Calculated properties

* HfCr2 (P63/mmc): r²SCAN conventional cell volume (Z = 4) 179.6 Å³
* Fe2P-type Pt2Ge: r2SCAN+rVV10 cell volume V 137.6 Å³, number of formula units Z 3, volume per atom 15.29 Å³
* perovskite CrYO3: r²SCAN unit cell volume 218.2 Å³, number of atoms in the cell 20
* Ga2ZnSTe2Se (No. 1): GGA-PBEsol volume of the conventional unit cell 181.5 Å³, number of formula units Z 1
* titanium molybdenum sulfide TiMo7S16 (No. 8): r2SCAN+D4 cell volume (Z = 2) 866.9 Å³
* intermetallic AuIn2 (No. 225): PET-OMat-S (machine-learned potential) unit cell volume (12 atoms) 293.6 Å³
* intermetallic Ga2Sn2Bi (No. 127): r²SCAN cell volume 251.2 Å³, number of atoms in the cell 10
* intermetallic Ba3Ag8 (No. 71): r²SCAN cell volume V (Z = 2) 610.3 Å³
* hafnium vanadium carbide Hf3VC4 (No. 221): LAK unit cell volume (8 atoms) 94.99 Å³
* zirconium chromium antimonide ZrCrSb (No. 62): r2SCAN+rVV10 volume of the unit cell 236.6 Å³, number of formula units Z 4
* Sr4Ir6O19 (I23): r²SCAN volume of the conventional unit cell 797.5 Å³, number of atoms in the cell 58
* L12 Mn3Ir (Pm-3m): MACE-MPA-0 (a learned potential that was trained on PBE), at its own relaxed structure and not DFT's cell volume (4 atoms) 49.32 Å³